Simulation summary

1. Ba2BiAs2 in Immm: r2SCAN+rVV10 PDOS(EF) of barium 5d orbitals per eV per atom of Ba 0.17, PDOS(EF) of bismuth 6s orbitals per eV per atom of Bi 0.022, PDOS(EF) of bismuth 6p orbitals per eV per atom of Bi 0.58, PDOS(EF) of arsenic 4s orbitals per eV per atom of As 0.058, PDOS(EF) of arsenic 4p orbitals per eV per atom of As 0.33
2. Ca₂Pt₄Zn₃Ge in P4̄m2, No. 115: r²SCAN PDOS(EF) of calcium 3d orbitals per eV per atom of Ca 0.25, PDOS(EF) of platinum 5d orbitals per eV per atom of Pt 0.20, PDOS(EF) of zinc 3d orbitals per eV per atom of Zn 0.010, PDOS(EF) of germanium 4s orbitals per eV per atom of Ge 0.052, PDOS(EF) of germanium 4p orbitals per eV per atom of Ge 0.67
3. FeRhAs6 in C2/m: r²SCAN PDOS(EF) of iron 3d orbitals per eV per atom of Fe 0.16, PDOS(EF) of rhodium 4d orbitals per eV per atom of Rh 0.020, PDOS(EF) of arsenic 4s orbitals per eV per atom of As 0.004, PDOS(EF) of arsenic 4p orbitals per eV per atom of As 0.029
4. Ag₂Au₈Si in Imm2, No. 44: r²SCAN PDOS(EF) of silver 4d orbitals per eV per atom of Ag 0.032, PDOS(EF) of gold 5d orbitals per eV per atom of Au 0.061, PDOS(EF) of silicon 3p orbitals per eV per atom of Si 0.33
5. LaMnCoP2 in I-4m2: r²SCAN PDOS(EF) of lanthanum 5d orbitals per eV per atom of La 0.48, PDOS(EF) of lanthanum 4f orbitals per eV per atom of La 0.097, PDOS(EF) of manganese 3d orbitals per eV per atom of Mn 0.55, PDOS(EF) of cobalt 3d orbitals per eV per atom of Co 0.98, PDOS(EF) of phosphorus 3p orbitals per eV per atom of P 0.19
6. Zr3TiZn8 in P3m1: r²SCAN PDOS(EF) of zirconium 4d orbitals per eV per atom of Zr 0.94, PDOS(EF) of titanium 3d orbitals per eV per atom of Ti 0.90, PDOS(EF) of zinc 3d orbitals per eV per atom of Zn 0.015
7. CuMnPtO6 in C2/c: r2SCAN+U PDOS(EF) of copper 3d orbitals per eV per atom of Cu 0.19, PDOS(EF) of manganese 3d orbitals per eV per atom of Mn 0.11, PDOS(EF) of platinum 5d orbitals per eV per atom of Pt 0.35, PDOS(EF) of oxygen 2p orbitals per eV per atom of O 0.26
8. CaScAl₂ in P4/mmm, No. 123: r²SCAN PDOS(EF) of calcium 3d orbitals per eV per atom of Ca 0.37, PDOS(EF) of scandium 3d orbitals per eV per atom of Sc 0.75, PDOS(EF) of aluminum 3p orbitals per eV per atom of Al 0.31